{"formula": "VO(HPO4)·2H2O", "sg": "P21/c", "xc": "r²SCAN+U+rVV10", "b-axis hole mass m_h,b [m_e]": 15}
{"formula": "Zr2VN3", "sg": "Immm", "case": "(010) surface, 4.5 Å film", "xc": "MACE-MPA-0 (machine-learned potential)", "γ_surf [J/m2]": 1.36}
{"formula": "Ni₂Ca₂P", "sg": "C2/c, #15", "xc": "DFT (r2SCAN)", "Bader partial charge averaged over Ca sites [e]": 1.30, "Bader partial charge averaged over Ni sites [e]": -0.72, "Bader partial charge averaged over P sites [e]": -1.15}
{"formula": "C₆H₈N₄", "sg": "Pna2₁, #33", "xc": "r²SCAN+rVV10 shifted to the HSE06 gap", "n(0)": 2.11, "high-frequency dielectric constant": 4.47, "index of refraction at 589 nm": 2.50, "Δn(λ → ∞)": 1.047, "birefringence at 589 nm": 1.628, "direct optical absorption onset E_onset at 1 μm⁻¹ [eV]": 2.19}